K3GaAs2 (space group Ibam, No. 72) by HSEsol → unit cell volume (24 atoms) 740.4 Å³
orthorhombic silicon disulfide by HSE06+D3 → unit cell volume (Z = 4) 278.5 Å³, volume per atom 23.21 Å³
Ag6GeSO8 (space group I41/amd) by MACE-MPA-0 (machine-learned potential) → unit cell volume 941.5 Å³, number of atoms in the cell 64, volume per atom 14.71 Å³
TaNb2TiC4 (space group P3m1) by r2SCAN+rVV10 → unit cell volume 100.7 Å³, number of atoms in the cell 8
LiBGeS4 (space group I-4, No. 82) by r2SCAN+D3(BJ) → unit cell volume 261.8 Å³, number of atoms in the cell 14
Li2MoTe4 (space group I-42m, No. 121) by rev-vdW-DF2 → unit cell volume (14 atoms) 447.5 Å³, volume per atom 31.96 Å³
TaCuAl (space group Imma) by GGA-PBEsol → unit cell volume (12 atoms) 169.9 Å³
silicon carbide (space group Imm2, No. 44) by GGA-PBEsol → unit cell volume (12 atoms) 130.1 Å³
IrPt2Al2 (space group P-3m1) by WC → unit cell volume (5 atoms) 75.60 Å³
InPbSb (space group P63mc, No. 186) by HSE06 hybrid DFT → unit cell volume (6 atoms) 192.4 Å³, volume per atom 32.06 Å³
Lu2IrPd (space group Fm-3m, No. 225) by r2SCAN meta-GGA → unit cell volume 307.7 Å³, number of atoms in the cell 16
LaGeP2 (space group P21) by r2SCAN+rVV10 → unit cell volume 357.4 Å³, number of formula units Z 4, volume per atom 22.34 Å³
Al2Ti7O15 (space group C2/m, No. 12) by r2SCAN+U → unit cell volume 505.0 Å³, number of atoms in the cell 48, volume per atom 10.52 Å³
CsAsS2 (space group P21/c, No. 14) by r2SCAN meta-GGA → unit cell volume 575.0 Å³, number of formula units Z 4
Rh4Co (space group C2/m, No. 12) by SevenNet-l3i5 (machine-learned potential) → unit cell volume 135.8 Å³, number of atoms in the cell 10
Ti3TaCoAl5 (space group P4mm, No. 99) by PET-OMat-S (machine-learned potential) → unit cell volume (Z = 1) 154.2 Å³
TiNbC (space group Cm, No. 8) by SevenNet-0 (machine-learned potential) → unit cell volume 248.7 Å³, number of formula units Z 6
SrAl2SnO6 (space group P4/mmm, No. 123) by rigid-ion Morse (force field) → unit cell volume (Z = 1) 103.6 Å³
KAgCoBr5 (space group C2/c) by r2SCAN+U+rVV10 → unit cell volume 964.5 Å³, number of atoms in the cell 32
Ag2Cu3Zn (space group P4/mmm, No. 123) by DFT-LDA → unit cell volume 77.81 Å³, number of formula units Z 1, volume per atom 12.97 Å³
Al5GaP5As (space group P1, No. 1) by HSE06 hybrid DFT → unit cell volume (Z = 1) 250.6 Å³
InSb (space group Pmmn) by GGA-PBE → unit cell volume 112.8 Å³, number of atoms in the cell 4
Co2TaTe2 (space group Pnma, No. 62) by r2SCAN+rVV10 → unit cell volume (40 atoms) 790.8 Å³
Cu3Au-type Mn3Ge by PET-OMat-S (machine-learned potential) → unit cell volume 48.88 Å³, number of atoms in the cell 4
SrTa2O6 (space group P-31m) by r2SCAN meta-GGA → unit cell volume (Z = 1) 129.8 Å³
sodium hexachlorotitanate (space group Fm-3m, No. 225) by GGA-PBEsol → unit cell volume (36 atoms) 853.0 Å³
Sr2TiSnO6 (space group P4/mmm, No. 123) by LAK → unit cell volume 129.4 Å³, number of formula units Z 1, volume per atom 12.94 Å³
Ba2SnTiO6 (space group P4mm) by MACE-MPA-0 (machine-learned potential) → unit cell volume 140.2 Å³, number of atoms in the cell 10
CsCl-type TmAu by HSE06 hybrid DFT → unit cell volume 44.26 Å³, number of formula units Z 1
Li2TeI6 (space group R-3) by r2SCAN+rVV10 → unit cell volume (hexagonal axes, Z = 3) 938.5 Å³, volume per atom 34.76 Å³
RbCoS2 (space group I-4m2, No. 119) by r2SCAN meta-GGA → unit cell volume (Z = 2) 184.9 Å³, volume per atom 23.11 Å³
Zr2GeN (space group P63/mmc, No. 194) by rev-vdW-DF2 → unit cell volume 126.3 Å³, number of atoms in the cell 8, volume per atom 15.78 Å³